Simulation summary

1. Sc<sub>4</sub>BiAs<sub>2</sub>Te (space group Cmmm, no. 65): DFT (PBEsol) density of states within about 0.4 eV of the Fermi level 0.328 states/eV per atom, shear modulus (Hill average) 47.31 GPa, Young's modulus (Hill average) 118.3 GPa, highest zone-centre vibration of the computed cell 272.8 cm⁻¹, energy of mixing from Sc4Bi3Te and Sc4As3Te in the Cmmm structure 85.06 meV/atom, Poisson's ratio (Hill average) 0.250